DFT results

Hf2ZrGeO8 in Cmmm by PET-OMat-S (machine-learned potential) -> unit cell volume (Z = 2) 289.0 Å³
La3CoAl3Sn2 in P-62m by MACE-MPA-0 (machine-learned potential) -> unit-cell volume 218.3 Å³, number of formula units Z 1, volume per atom 24.25 Å³
VNi7Ge2 in I4/mmm by optB88-vdW -> volume of the conventional unit cell (Z = 2) 254.3 Å³
orthorhombic Sc₂CuRh₃Si₄ in C222 by DFT (r2SCAN) -> volume of the unit cell (20 atoms) 304.0 Å³